DFT results

When L10 CoNi is calculated with DFT-r2SCAN, the bulk modulus is 224 GPa.